Calculations on WS3 in P21/c with PBEsol yield a unit cell volume (32 atoms) of 772.0 Å³ and a volume per atom of 24.12 Å³.

Calculations on LiBiPd2O4 in P4/nmm with HSE06 yield a unit cell volume (16 atoms) of 210.4 Å³ and a volume per atom of 13.15 Å³.

Calculations on stishovite (SiO2) in P42/mnm with r2SCAN yield a unit cell volume of 46.74 Å³ and a number of formula units Z of 2.

With PBEsol, we obtain for CuAu-ordered Ga0.5Al0.5As in P-4m2 a unit cell volume (4 atoms) of 91.26 Å³.

Calculations on HgF in I4/mmm with vdW-DF3-opt2 yield a unit cell volume (8 atoms) of 150.1 Å³.

Calculations on Ti4N5 in I4/m with PET-OMAD-S (machine-learned potential) yield a unit cell volume of 179.0 Å³, a number of formula units Z of 2 and a volume per atom of 9.947 Å³.

With PBEsol, we obtain for LiTi2O4 in Imm2 a unit cell volume of 137.0 Å³ and a number of formula units Z of 2.

Calculations on Sc2Co3Sn2 in Cm with PET-OMat-S (machine-learned potential) yield a unit cell volume of 233.6 Å³ and a number of formula units Z of 2.

Calculations on La2FeCoSi2 in P-4m2 with PBEsol yield a unit cell volume of 114.4 Å³ and a number of atoms in the cell of 6.

With PBE, we obtain for olivine-type Tm2ZnS4 a unit cell volume of 657.2 Å³, a number of formula units Z of 4 and a volume per atom of 23.47 Å³.

With HSE06, we obtain for BaMnSO in P21/m a unit cell volume of 163.1 Å³ and a number of formula units Z of 2.

Calculations on ZnTe in Pmmn with r²SCAN+rVV10 yield a unit cell volume (12 atoms) of 359.5 Å³ and a volume per atom of 29.96 Å³.

With r²SCAN+rVV10, we obtain for CdZn4Se3Te2 in R3m a unit cell volume (hexagonal axes) of 772.9 Å³ and a number of formula units Z of 3.

Calculations on Mg2SiGeO6 in C2/m with HSE06 yield a unit cell volume of 171.3 Å³ and a number of formula units Z of 2.

Calculations on B2 TiAu in Pm-3m with PBEsol yield a unit cell volume of 33.44 Å³ and a number of formula units Z of 1.

With SOGGA, we obtain for FeRhPtAu5 in Pmm2 a unit cell volume of 124.2 Å³, a number of formula units Z of 1 and a volume per atom of 15.53 Å³.

With LAK, we obtain for α-SnO in P4/nmm a unit cell volume (Z = 2) of 82.64 Å³.

With r²SCAN+rVV10, we obtain for L12 MnPt3 in Pm-3m a unit cell volume of 59.09 Å³ and a number of formula units Z of 1.

Calculations on PbO in Pnma with r²SCAN+rVV10 yield a unit cell volume (8 atoms) of 149.6 Å³ and a volume per atom of 18.69 Å³.

With PET-OMat-S (machine-learned potential), we obtain for Sr3Fe2O4F2 in I4/mmm a unit cell volume of 330.7 Å³ and a number of atoms in the cell of 22.

With r2SCAN, we obtain for TiAuIn in P-4m2 a unit cell volume of 1120 Å³ and a number of formula units Z of 18.

With r²SCAN+rVV10, we obtain for (H3O)AlF4 in P21 a unit cell volume of 167.9 Å³, a number of formula units Z of 2 and a volume per atom of 9.330 Å³.

With r2SCAN, we obtain for TiCu2Al in Fm-3m a unit cell volume (16 atoms) of 214.9 Å³.

With r²SCAN+D4, we obtain for Sb4TeSe2 in R-3m a unit cell volume (hexagonal axes) of 624.5 Å³ and a number of atoms in the cell of 21.